Calculated properties

## monoclinic FMgNaO₄S in C2/c, monoclinic
r2SCAN results
averaged Na self-IFC: 52 N/m
averaged Mg self-IFC: 191 N/m
averaged S self-IFC: 1259 N/m
averaged O self-IFC: 367 N/m
averaged F self-IFC: 152 N/m